According to PBEsol+U+V (U and V by linear response), Fe$_{2}$Sr$_{3}$O$_{5}$ (space group Immm, #71) (element: Fe) has a largest moment of an atom by PBEsol+U+V of 3.32 μB.